Within DFT (r2SCAN), defect chalcopyrite mercury gallium sulfide is found to have a per-atom electron population of the occupied Hg(5d) states of 9.9, an occupied Hg 5d band centre relative to the VBM of -5.94 eV, a per-atom electron population of the occupied Ga(4s) states of 1.0, an occupied Ga 4s band centre relative to the VBM of -7.36 eV, a per-atom electron population of the occupied Ga(4p) states of 1.7 and a per-atom electron population of the occupied S(3p) states of 4.7.
zinc diphosphate (C2) was studied in DFT (r2SCAN), where its per-atom electron population of the occupied Zn(3d) states equals 9.9, its occupied Zn 3d band centre relative to the VBM equals -3.95 eV, its per-atom electron population of the occupied P(3p) states equals 1.1, its occupied P 3p band centre relative to the VBM equals -5.34 eV, its per-atom electron population of the occupied O(2p) states equals 5.1 and its occupied O 2p band centre relative to the VBM equals -3.04 eV.
Within r2SCAN+rVV10, Rb3Sc2US6 (C2/m) is found to have a per-atom electron population of the occupied S(3p) states of 4.9 and an occupied S 3p band centre relative to the VBM of -3.73 eV.
Within DFT (r2SCAN), LaCuAl6 (P4/mmm) is found to have a per-atom electron population of the occupied La(5d) states of 2.2, a lanthanum 5d band centre (filled states only, Fermi level at zero) of -2.74 eV, a per-atom electron population of the occupied La(4f) states of 0.2, a lanthanum 4f band centre (filled states only, Fermi level at zero) of -1.44 eV, a per-atom electron population of the occupied Cu(3d) states of 9.7 and a copper 3d band centre (filled states only, Fermi level at zero) of -4.39 eV.
Ce3Tl (Pm-3m) was studied in DFT (r2SCAN), where its per-atom electron population of the occupied Ce(5d) states equals 2.2, its cerium 5d band centre (filled states only, Fermi level at zero) equals -1.22 eV, its per-atom electron population of the occupied Ce(4f) states equals 1.2, its cerium 4f band centre (filled states only, Fermi level at zero) equals -0.35 eV, its per-atom electron population of the occupied Tl(6s) states equals 1.3 and its thallium 6s band centre (filled states only, Fermi level at zero) equals -6.53 eV.
Within DFT (r2SCAN), CeNiAsO (P4/nmm) is found to have a per-atom electron population of the occupied Ce(5d) states of 1.5, a cerium 5d band centre (filled states only, Fermi level at zero) of -4.50 eV, a per-atom electron population of the occupied Ce(4f) states of 1.1, a cerium 4f band centre (filled states only, Fermi level at zero) of -0.89 eV, a per-atom electron population of the occupied Ni(3d) states of 8.9 and a nickel 3d band centre (filled states only, Fermi level at zero) of -2.17 eV.
AgBi5Se8 (F-43m) was studied in r2SCAN+rVV10, where its per-atom electron population of the occupied Ag(4d) states equals 9.9, its occupied Ag 4d band centre relative to the VBM equals -3.11 eV, its per-atom electron population of the occupied Bi(6s) states equals 2.0, its occupied Bi 6s band centre relative to the VBM equals -10.15 eV, its per-atom electron population of the occupied Bi(6p) states equals 2.3 and its per-atom electron population of the occupied Se(4p) states equals 4.6.
Within DFT (r2SCAN), YAgSnS3 (Pnma) is found to have a per-atom electron population of the occupied S(3p) states of 4.8 and an occupied S 3p band centre relative to the VBM of -3.16 eV.